{"compound": "Ba₃Ti on a HfSiO₄ substrate", "method": "r²SCAN with HSE06 band edges", "remark": "a learned potential made the glass; doubtful", "p-SBH [eV]": 5.204}
{"compound": "LaV0.25Cr0.75O3", "space_group": "Pnma", "system": "random alloy", "method": "r²SCAN+U", "V/N [Å^3/atom]": 11.9}
{"compound": "Zr₂CrIr₂CuAl₂", "space_group": "P4̄m2", "method": "r²SCAN", "free-carrier plasma energy without interband screening [eV]": 2.78, "smallest principal value of unscreened ħω_p [eV]": 2.11, "first (lowest) plasmon energy [eV]": 17.91, "total solar absorptance of an opaque surface [%]": 52, "fraction of daylight transmitted by a 10-nm-thick film [%]": 24, "bandwidth of hyperbolic dispersion [eV]": 0.00}
{"compound": "inverse spinel MgGa₂O₄", "space_group": "Imma", "method": "r²SCAN", "highest polar longitudinal optical phonon frequency [cm-1]": 752}
{"compound": "cobalt manganese oxide Co₃MnO₈", "space_group": "R3̄m", "system": "300 K", "method": "r²SCAN+U+rVV10", "median mean free path of heat-carrying phonons [nm]": 130, "κ-weighted median phonon speed [km s⁻¹]": 5.0, "median heat-carrier lifetime [ps]": 22}
{"compound": "scandium potassium fluoride ScKF₄", "space_group": "P4/mmm", "method": "WC", "remark": "doubtful", "harmonic average of the effective mass of holes over crystal directions [m_0]": 2.200}
{"compound": "Mo-Cu-Ni compound MoCuNi₂", "space_group": "I4/mmm", "method": "r²SCAN", "V/N [Å^3/atom]": 11.9}
{"compound": "strontium rhodium zinc antimonide Sr₂Rh₃ZnSb₄", "space_group": "P4̄m2", "method": "r²SCAN", "ρ × λ (worst axis) [×10⁻¹⁶ Ω m²]": 44.4}
{"compound": "Cs₂SnI₅Cl", "space_group": "I4mm", "method": "r²SCAN+rVV10", "distance between the nearest tin and chlorine atoms [Å]": 2.48, "distance between the nearest tin and iodine atoms [Å]": 2.87, "distance between the nearest cesium and iodine atoms [Å]": 4.03}
{"compound": "potassium sodium americium fluoride KNaAmF₆", "space_group": "P1̄", "method": "r²SCAN", "V_zz at the K nucleus [×10²¹ V/m²]": -1.05, "EFG asymmetry parameter η at the K site": 0.58, "magnitude of e²qQ/h at the K site [MHz]": 1.53, "highest K NQR frequency [MHz]": 0.806, "V_zz at the Na nucleus [×10²¹ V/m²]": 1.68, "EFG asymmetry parameter η at the Na site": 0.35}
{"compound": "calcium gold fluoride CaAu₂F₁₂", "space_group": "P4̄m2", "method": "r²SCAN and r²SCAN+rVV10", "remark": "has imaginary modes", "clamped-ion dielectric permittivity ε(∞)": 2.55, "index of refraction": 1.60, "refractive index anisotropy (Δn)": 0.005, "sub-bandgap reflectance": 0.053, "clamped-ion polarisability [Å³ per formula unit]": 19.0, "highest polar longitudinal optical phonon frequency [cm-1]": 685}
{"compound": "Ca-Sn compound Ca₂Sn", "space_group": "Pnma", "system": "hydrogen at an interstitial site (Hᵢ), growth conditions most conducive to defect formation", "method": "r²SCAN with HSE06 band edges", "formation energy E_f of the defect with charge +1 for a Fermi level at the top of the valence band [eV]": 1.24, "formation energy E_f of the defect with charge 0 for a Fermi level at the top of the valence band [eV]": 0.77, "formation energy E_f of the defect with charge -1 for a Fermi level at the top of the valence band [eV]": 0.78}
{"compound": "rubidium magnesium mercury fluoride Rb₂MgHg₃F₁₂", "space_group": "R3̄m", "method": "HSE", "computed single-spin-channel band gap [eV]": 4.77}
{"compound": "Ta₂CN", "space_group": "P3m1", "method": "HSE", "V/N [Å^3/atom]": 13.4}
{"compound": "nickel zinc silicide Ni₂ZnSi₂", "space_group": "C2/m", "method": "GGA-PBEsol", "formation energy [eV atom⁻¹]": -0.31}
{"compound": "NiPt17S36", "space_group": "P2/m", "method": "r²SCAN+rVV10", "mass density [g/cm^3]": 7.49, "E_hull (compound itself excluded from the hull) [meV atom⁻¹]": 10, "atomization energy per atom [eV atom⁻¹]": 4.50}
{"compound": "K₂Pt(CN)₄Br₂", "space_group": "P2₁/c", "method": "r²SCAN", "elastic tensor component C46 [GPa]": -0.4}
{"compound": "tetragonal GeO₂(100)/cubic PbSe(100)", "method": "r²SCAN+rVV10 with HSE06 band edges", "valence band step from PbSe to GeO₂ [eV]": -4.06}
{"compound": "NaY(CN2)2", "space_group": "Pbcn", "method": "r²SCAN shifted to the HSE06 gap", "energy at which direct absorption first reaches 1 per micrometre [eV]": 5.15, "computed blueshift of the absorption onset from the bandgap [eV]": 0.12, "energy at which direct absorption first reaches 10 per micrometre [eV]": 5.32, "direct optical absorption coefficient α at λ = 589 nm [per μm]": 0.00, "η_max of an ideal 0.5 μm thick solar cell (direct transitions only) [%]": 0.0}
{"compound": "Ba-Mn-Al compound BaMn₂Al₂", "space_group": "I4/mmm", "system": "cell parameters taken from BaMn₂Sn₂", "method": "GGA-PBEsol", "magnetic moment [μB/atom]": 0.00}
{"compound": "AgBe2AlO4", "space_group": "R-3m", "method": "HSE", "computed energy gap [eV]": 3.43}
{"compound": "ScAsO₄", "space_group": "Cmmm", "method": "GGA-PBEsol", "remark": "doubtful", "ε_s": 18.3}
{"compound": "monazite-type SrCrO₄", "system": "CB electrons", "method": "r²SCAN + SOC", "remark": "The electrons are so heavy that they may hop rather than move in bands, which the calculation assumes", "thermoelectric power (TEP) at 900 K with doping of 1e+18 per cubic centimetre [μV/K]": -887, "thermoelectric power (TEP) at 900 K with doping of 1e+19 per cubic centimetre [μV/K]": -689, "thermoelectric power (TEP) at 900 K with doping of 1e+20 per cubic centimetre [μV/K]": -490, "thermoelectric power (TEP) at 900 K with doping of 1e+21 per cubic centimetre [μV/K]": -291}
{"compound": "ScFeAs2", "space_group": "P3m1", "method": "r²SCAN", "shear elastic modulus [GPa]": 22, "modulus of elasticity in tension [GPa]": 59}
{"compound": "N in place of Si at the interface of NiSi(100) on Si(111)", "system": "1.3×10¹⁴ per cm²", "method": "r²SCAN", "remark": "another sort of site lies lower; the contact is strongly strained; an idealized interface; this method failed its lab check", "E(Si site, 1st atomic layer of Si) − E(main interface site) [eV]": 0.29, "E(Ni site, bulk NiSi) − E(main interface site) [eV]": 1.40, "E(Si site, bulk NiSi) − E(main interface site) [eV]": 3.33}
{"compound": "lead actinium bromide PbAc₂Br₂", "space_group": "R3̄m", "method": "r²SCAN+rVV10 shifted to the HSE06 gap", "ordinary-ray index of refraction at a wavelength of 589 nm": 2.49, "refractive index n_c at 589 nm": 3.41}
{"compound": "gallium aluminum oxide GaAlO₂", "space_group": "R3̄m", "system": "uniaxial strain ε = -1.2% along [11̄00]", "method": "HSE", "E_strained − E_unstrained [meV atom⁻¹]": 1.598, "uniaxial tensile stress (negative in compression) [GPa]": -4.182}
{"compound": "C₆H₆CaCl₂N₂O", "space_group": "Pc", "method": "r²SCAN+rVV10 and r²SCAN", "frequency of the strongest IR mode [cm-1]": 3509, "I_IR of the strongest band [km/mol]": 847, "summed IR intensity ΣI_IR [km/mol]": 5034, "highest polar longitudinal optical phonon frequency [cm-1]": 3519}
{"compound": "indium chromium tin chloride In₂CrSnCl₆", "space_group": "P1̄", "method": "r²SCAN+U+rVV10", "formation energy [eV atom⁻¹]": -1.08}
{"compound": "platinum germanide PtGe₂", "space_group": "Pnnm", "method": "r²SCAN", "average linear thermal expansivity at T = 300 K [×10⁻⁶ K⁻¹]": 14.2, "full-QHA average linear expansion coefficient α at 300 K [×10⁻⁶ K⁻¹]": 25.0, "electronic contribution to the thermal expansion coefficient [×10⁻⁶ K⁻¹]": 0.3, "thermodynamic Gruneisen parameter (300 K)": 2.04, "thermal pressure coefficient at 300 K [MPa/K]": 4.6, "zero-point lattice expansion ΔV/V [% of volume]": 0.44}
{"compound": "CsTl2HgBr6", "space_group": "Cm", "method": "r²SCAN+rVV10", "distance between the nearest mercury and bromine atoms [Å]": 2.54, "distance between the nearest thallium and bromine atoms [Å]": 2.88, "distance between the nearest cesium and bromine atoms [Å]": 3.61}
{"compound": "Ti₈C₂N₃", "space_group": "C2/m", "method": "r²SCAN", "remark": "metallic, and in good metals electrons carry most of the heat", "Pugh's ratio B/G": 1.73, "v_l [km s⁻¹]": 8.37, "transverse sound velocity [km s⁻¹]": 4.78, "average acoustic velocity [km s⁻¹]": 5.31, "Debye characteristic temperature [K]": 694, "glass limit of κ_lat [W/mK]": 1.9}